DFT results

At the r2SCAN+U level, TlGaUBr6 (#163) shows a basal-plane hole effective mass of 0.95 m_0 and a c-axis hole mass mh,c of 1.4 m_0. At the DFT (r2SCAN) level, Cd2GeAs4 (#62) shows a principal component of the electric field gradient at the cadmium site of 9.92 ×10²¹ V/m², an EFG asymmetry (Cd) of 0.20, a principal component of the electric field gradient at the germanium site of -1.40 ×10²¹ V/m², an EFG asymmetry (Ge) of 0.70, an abs(CQ) for Ge of 6.62 MHz and a highest-frequency Ge NQR line of 1.06 MHz. At the DFT (r2SCAN) level, CoCu3Al4 (P4/mmm) shows a maximum on-site magnetic moment of 0.88 μB, a saturation magnetic polarisation Js of 0.00 T, an unsigned degree of spin polarisation at EF of 0.00 % and a magnetic energy difference ΔE = E_other − EFM (lowest-energy other order) of -6 meV per magnetic atom. According to DFT (r2SCAN), RbBaRhH6 (F-43m) has a first-neighbor distance r(Rh–H) of 1.67 Å, a first-neighbor distance r(Ba–H) of 2.91 Å and a first-neighbor distance r(Rb–H) of 2.91 Å. According to DFT (r2SCAN), FeRh2Pd (#123) has a formation enthalpy of 0.0 eV atom⁻¹. At the hybrid DFT (HSE06) level, Rh2Al2Sn (P-3m1) shows a formation enthalpy of -0.8 eV atom⁻¹. According to DFT (r2SCAN), LiTaTeO6 (R3) has a V/N of 11 Å³/atom. According to r2SCAN with HSE06 band edges, Zr_Sc in YSc3O6 (#206) (growth conditions most conducive to defect formation) (remark: further charges may be stable) has a defect formation energy of the +1 charge state for EF at the valence band edge of -4.23 eV and a defect formation energy of the -1 charge state for EF at the valence band edge of 5.73 eV. According to DFT (r2SCAN), the (210) surface of NaH (Fm-3m) (ending in NaH over NaH) has an outward relaxation of surface H atoms relative to the slab center of 0.01 Å and an outward relaxation of surface Na atoms relative to the slab center of -0.05 Å. At the r2SCAN and r2SCAN+rVV10 level, LaRhTe (#216) (remark: signs depend on the cell's orientation) shows an ionic contribution to the Pockels coefficient r41 of -3.49 pm/V. At the r2SCAN+rVV10 shifted to the HSE06 gap level, RbPbInCl4 (I4mm) shows an ordinary index no at 589 nm (E ⊥ c) of 1.98 and a n (E ∥ c, λ = 589 nm) of 1.99. According to r2SCAN+U, ZnFe2AsO4 (#15) has an average partial charge on zinc by Bader partitioning of 1.26 e, an average partial charge on iron by Bader partitioning of 1.43 e, an average partial charge on arsenic by Bader partitioning of 1.10 e and an average partial charge on oxygen by Bader partitioning of -1.31 e.